DFT results

| Formula | Space group | Method | Remark | Net moment per formula unit [μB] |
|---|---|---|---|---|
| Ba3VMnO8 | R3m, No. 160 | LDA+U | another spin order may be lower | 2.00 |
| SrPdO3 | Pbca, No. 61 | r2SCAN meta-GGA | - | 0.00 |
| CsTi24Ta6Ga9C18O6 | P-62m | r2SCAN meta-GGA | - | 0.00 |
| AsVS2Se2 | P3m1 | PBE+D3(BJ) | another spin order may be lower | 0.83 |
| Pb4Hg3Br10 | I422 | r2SCAN+rVV10 | - | 0.00 |
| SbSe2 | C2/m, No. 12 | rev-vdW-DF2 | - | 0.00 |
| K2NiRuO6 | Fm-3m, No. 225 | r2SCAN+rVV10 | - | 0.00 |
| YCuIn2 | I4/mmm, No. 139 | r2SCAN+rVV10 | - | 0.00 |